DFT results

We ran r2SCAN on WC-type TaC [P-6m2] and found that its bulk elastic modulus is 305 GPa. As measured, TaC (Fm-3m) has a bulk modulus of 330 GPa.
We ran r2SCAN+rVV10 on C₂H₇O₈P₂Yb [P1̄] and found that its bulk elastic modulus is 37 GPa.
When ordered Mg₀.₅Hg₀.₅Te [I4̄2d] is calculated with PBEsol, the bulk elastic modulus is 39 GPa.
When ytterbium oxybromide [P4/nmm] is calculated with r2SCAN+rVV10, the bulk elastic modulus is 43 GPa.
We ran r2SCAN on LaPtIn₂ [Cmcm] and found that its bulk elastic modulus is 85 GPa.
When L21 TiRu₂Si is calculated with vdW-DF2, the bulk elastic modulus is 204 GPa.
We ran Stillinger-Weber (force field) on ordered Cd₀.₅Hg₀.₂₅Zn₀.₂₅Te₀.₇₅S₀.₂₅ [Pmm2] and found that its bulk elastic modulus is 52 GPa.
We ran r2SCAN on Pd₉Al₂Te [P4/mmm] and found that its bulk elastic modulus is 168 GPa.
When Cs3MnO4 [Imm2] is calculated with r2SCAN+U, the bulk elastic modulus is 26 GPa.
When ordered Ga₀.₅Al₀.₅As₀.₇₅Sb₀.₂₅ [Cmm2] is calculated with PET-OMAD-S (machine-learned potential), the bulk elastic modulus is 61 GPa.
We ran r2SCAN on ZrFe₆Al₆ [Immm] and found that its bulk elastic modulus is 126 GPa.
When Cu₁₅Mg₈MnO₃₂ [C2/m] is calculated with r2SCAN+U, the bulk elastic modulus is 88 GPa.
When TlMnF₄ [C2/c] is calculated with r2SCAN+U, the bulk elastic modulus is 38 GPa.
When NiRh₂Bi₆ [P2₁/c] is calculated with r2SCAN, the bulk elastic modulus is 86 GPa.
When Sr₂Rh₄Ge₃Sb [P4̄m2] is calculated with r2SCAN, the bulk elastic modulus is 113 GPa.
We ran r2SCAN on HfTiZn17 [R3m] and found that its bulk elastic modulus is 105 GPa.
When Li6Zn5Mo11N22 [P3m1] is calculated with r2SCAN+rVV10, the bulk elastic modulus is 200 GPa.
When HIrS₂ [Pmn2₁] is calculated with rev-vdW-DF2, the bulk elastic modulus is 48 GPa.
We ran PET-OMAD-S (machine-learned potential) on IrRhPt₁₀ [C2/m] and found that its bulk elastic modulus is 281 GPa.
When LaPt3Si [I4mm] is calculated with r2SCAN, the bulk elastic modulus is 163 GPa.
When V₄AuAlC₂ [P6̄m2] is calculated with PET-OMat-S (machine-learned potential), the bulk elastic modulus is 168 GPa.
We ran r2SCAN on Nb₆NiAl [Pm3̄] and found that its bulk elastic modulus is 179 GPa.
When VMn₃In₂C₂ [P3m1] is calculated with PBEsol, the bulk elastic modulus is 155 GPa.
When MgNiGa [Imma] is calculated with r2SCAN, the bulk elastic modulus is 111 GPa.